DFT results

With DFT-r2SCAN, we obtain for Pt12Y2Si7 (P-3) an atomic volume of 15.8 Å^3/atom.
Calculations on F on O's site in Ba3Al(BO3)3 (R-3) (site 18f at 0.02 0.26 0.19, in the growth that favours it most) with r2SCAN with HSE06 band edges yield a defect formation energy with EF halfway between the VBM and CBM of 0.76 eV.
With DFT-r2SCAN, we obtain for PtTi3C (R-3c) a DOS(EF) of 0.30 per eV per atom.
With r2SCAN+rVV10, we obtain for P2TeS6 (R3) a mean Bader basin volume V_Bader of P of 10.9 Å³, a mean Bader basin volume V_Bader of Te of 20.6 Å³ and a mean Bader basin volume V_Bader of S of 28.4 Å³.
With DFT-r2SCAN, we obtain for NiIr2Ge (Fmmm) a Re(ε) at 633 nm of -3.3 and an imaginary part of the relative permittivity at 633 nm of 28.
With DFT-r2SCAN, we obtain for YMgIrPd (F-43m) an atomic volume of 18.1 Å^3/atom.
Calculations on Zn2Pt8Fe (C2/m) with DFT-r2SCAN yield an on-site magnetic moment m_Fe of 3.49 μ_B.
With r2SCAN+rVV10, we obtain for the (102) CdBaSbF surface (P4/nmm) (top layer CdF, then Sb) a calculated surface bandgap Eg of 0.36 eV.
Calculations on C10H12Cu2N10O2 (P21/c) with r2SCAN+rVV10 yield an abs(CQ) for O of 6.71 MHz and a highest-frequency O NQR line of 1.93 MHz.
With DFT-r2SCAN, we obtain for Ga2Mn4CN (P-3m1) a plasma energy of 2.79 eV, an rms band velocity at the Fermi level of 3.88 ×10⁵ m/s, an interconnect figure of merit ρλ of 27.0 ×10⁻¹⁶ Ω m², a smallest principal plasma frequency of 0.96 eV, a highest plasma frequency ωp in any direction of 3.35 eV and a ρλ product along the best axis of 19.1 ×10⁻¹⁶ Ω m².
With DFT-PBEsol, we obtain for Ga3Te4 (C2/m) an atomic volume of 27.5 Å^3/atom.
With r2SCAN+U+rVV10, we obtain for MoF4 (P4_2/mnm) an atomic volume of 13.2 Å^3/atom.
Calculations on YLiTeS (P3m1) with r2SCAN+rVV10 yield an atomic volume of 26.1 Å^3/atom.
With r2SCAN+U+rVV10, we obtain for TiF (P3m1) an ε2^inter(3 eV) of 11 and an ε2^inter(5 eV) of 3.8.
Calculations on Tl2InSn2Cl7 (Imm2) with r2SCAN+rVV10 yield a zz component of the Tl electric-field-gradient tensor in its principal axis system of -7.34 ×10²¹ V/m², a Tl-site field-gradient asymmetry parameter of 0.55, a zz component of the In electric-field-gradient tensor in its principal axis system of -0.90 ×10²¹ V/m², an In-site field-gradient asymmetry parameter of 0.78, an abs(CQ) for In of 16.9 MHz and a highest-frequency In NQR line of 2.67 MHz.
Calculations on a defect pair of a N substitutional on O and an Al substitutional on Zn in ZnGaInO4 (P2/m) (an ordered alloy) with PBE0 yield a (0/+) defect level above the top of the valence band of 1.72 eV.